DFT results

Be2TeSe in Pna21, #33; r²SCAN+rVV10; total moment μ_tot: 0.00 μB per formula unit
ULi3O4 in P2/c, #13; PBEsol+U (remark: another spin order may be lower); total moment μ_tot: 1.00 μB per formula unit
TlBO2 in R-3c; r²SCAN+rVV10; total moment μ_tot: 0.00 μB per formula unit
Zr2Mn3Al in R-3m; r²SCAN; total moment μ_tot: 0.00 μB per formula unit
Au3Rb2CsAs2 in R-3m, #166; r²SCAN+rVV10; total moment μ_tot: 0.00 μB per formula unit
ZnCuO2 in P3m1, #156; GGA-PBEsol (remark: doubtful); total moment μ_tot: 0.17 μB per formula unit
PdNi15Mn4 in P4/mmm, #123; r²SCAN; total moment μ_tot: 25.14 μB per formula unit
CaSO4 (anhydrous calcium sulfate) in P41212, #92; r²SCAN+rVV10; total moment μ_tot: 0.00 μB per formula unit